Simulation summary

Formula & Space group & Case & Functional & Largest O–ligand distance in the first coordination shell [Å] & Lattice strain perpendicular to the (010) planes [%] \\
\hline
LaSc$_{3}$O$_{6}$ & #44 & under biaxial strain of +0.5% in the (010) plane & r2SCAN & 2.232 & -0.444 \\